Computed values

| Crystal | Symmetry | Theory | Remark | Result |
|---|---|---|---|---|
| B20 CoGe | - | r2SCAN | - | cell volume V (8 atoms) 95.99 Å³ |
| orthorhombic Cu2ZnZrSe4 | Aem2, no. 39 | PET-OMat-S (machine-learned potential) | - | unit cell volume 759.1 Å³; number of formula units Z 4 |
| tetragonal Hf5FeSb2 | I4/mcm, no. 140 | PBE | - | volume of the conventional unit cell 661.8 Å³; number of atoms in the cell 32 |
| TiCo3Al2 | P-3m1 | r2SCAN | - | conventional cell volume (Z = 1) 71.28 Å³ |
| orthorhombic LiSi2N3 | Cmc21, no. 36 | r2SCAN | - | unit cell volume 232.6 Å³; number of formula units Z 4 |
| monoclinic BaIrO3 | C2/c, no. 15 | r2SCAN | - | unit cell volume 821.4 Å³; number of atoms in the cell 60 |
| hexagonal ZrIr3B4 | P63/m, no. 176 | r2SCAN | - | unit cell volume 175.8 Å³; number of formula units Z 2 |
| cubic Ag2O | Fd-3m, no. 227 | HSE06 | - | unit-cell volume 864.5 Å³; number of atoms in the cell 24 |
| orthorhombic TiCl3 | Cmmm, no. 65 | r²SCAN+U+rVV10 | - | cell volume V (Z = 2) 227.0 Å³; volume per atom 28.38 Å³ |
| tetragonal NiPdF4 | P-421m, no. 113 | r²SCAN+U | - | volume of the unit cell 150.6 Å³; number of atoms in the cell 12; volume per atom 12.55 Å³ |
| monoclinic GeSi3 | C2, no. 5 | GFN1-xTB (tight binding) | - | unit-cell volume 331.9 Å³; number of formula units Z 4 |
| rhombohedral Li4NCl | R-3m, no. 166 | LDA | - | unit cell volume (hexagonal axes, 18 atoms) 214.8 Å³ |
| monoclinic PbSiO3 | Cm, no. 8 | LDA | - | unit cell volume (20 atoms) 276.6 Å³ |
| CsH4BO4 | I-4 | PBE | - | cell volume 262.6 Å³; number of formula units Z 2; volume per atom 13.13 Å³ |
| monoclinic Si2SnGe | P21/m, no. 11 | PET-MAD-S 1.6 (machine-learned potential) | - | unit cell volume (16 atoms) 388.1 Å³ |
| tetragonal ZrO2 | P42/nmc, no. 137 | TM | - | conventional cell volume 68.00 Å³; number of formula units Z 2 |
| monoclinic InSb | C2/m, no. 12 | LDA | - | volume of the unit cell 104.0 Å³; number of formula units Z 2 |
| monoclinic K3GdBr6 | P21/c, no. 14 | r2SCAN | - | unit-cell volume 727.2 Å³; number of formula units Z 2; volume per atom 36.36 Å³ |
| TaNb2B4 | Immm | PBEsol | - | unit cell volume (14 atoms) 143.3 Å³; volume per atom 10.24 Å³ |
| hexagonal Zn3BN3 | P63/mmc, no. 194 | r2SCAN | - | volume of the unit cell (14 atoms) 162.7 Å³; volume per atom 11.62 Å³ |
| Pb2ZrRuO6 | P4mm | MACE-MPA-0 (machine-learned potential) | - | unit cell volume (10 atoms) 140.8 Å³ |
| monoclinic Tl5SrTiNbSe8 | P21, no. 4 | r²SCAN+rVV10 | - | volume of the conventional unit cell 974.4 Å³; number of formula units Z 2; volume per atom 30.45 Å³ |
| orthorhombic Ca2CuGeSi2 | Fmmm, no. 69 | r2SCAN | - | volume of the conventional unit cell 988.3 Å³; number of atoms in the cell 48 |
| orthorhombic Hg2Mg2SeSTe2 | Pmm2, no. 25 | PW91 | - | unit-cell volume 503.8 Å³; number of formula units Z 2 |
| trigonal In2AlSb3 | P-3m1, no. 164 | SevenNet-l3i5 (machine-learned potential) | - | cell volume V 164.4 Å³; number of atoms in the cell 6 |
| TiMnPt2 | P4/mmm | r2SCAN | - | unit-cell volume (4 atoms) 60.32 Å³ |
| trigonal Au3Bi3In2Sn | P3m1, no. 156 | PBE | - | cell volume (9 atoms) 246.8 Å³ |
| tetragonal FeNiTlS2 | I-4m2, no. 119 | PBEsol | not the ground state | cell volume V 173.1 Å³; number of atoms in the cell 10; volume per atom 17.31 Å³ |
| orthorhombic Si3CGe2 | Imm2, no. 44 | PET-MAD-S 1.6 (machine-learned potential) | - | unit cell volume 202.5 Å³; number of atoms in the cell 12 |
| Mg2C | Fm-3m | PBEsol | - | unit-cell volume 159.5 Å³; number of formula units Z 4 |
| hexagonal Hf2AlO | P63/mmc, no. 194 | HISS | - | unit cell volume (8 atoms) 122.3 Å³ |
| rhombohedral CsGeCl3 | R3m, no. 160 | r²SCAN+rVV10 | - | conventional cell volume (hexagonal axes) 459.4 Å³; number of atoms in the cell 15 |